formula, symmetry, functional, result
MgCd3Te4, P-4m2, PET-OMat-S (machine-learned potential), volume of the conventional unit cell 287.1 Å³; number of formula units Z 1
indium aluminum selenide (InAlSe2), C2/c, MACE-MPA-0 (machine-learned potential), volume of the conventional unit cell 455.0 Å³; number of formula units Z 4
PtZn7Ag, Fmm2, HSEsol, volume of the conventional unit cell (36 atoms) 515.1 Å³
wurtzite cadmium oxide, -, SOGGA, volume of the conventional unit cell (4 atoms) 64.71 Å³
otavite (cadmium carbonate), -, optB86b-vdW, "volume of the conventional unit cell (hexagonal axes, 30 atoms) 346.8 Å³"
copper mercury indium telluride (CuHgInTe3), Cm, DFT (r2SCAN), volume of the conventional unit cell (Z = 2) 383.7 Å³; volume per atom 31.97 Å³
AsSeBr, P3m1, rev-vdW-DF2, volume of the conventional unit cell (3 atoms) 77.33 Å³
Ni6Si2B, P-62m, DFT (r2SCAN), volume of the conventional unit cell (9 atoms) 90.00 Å³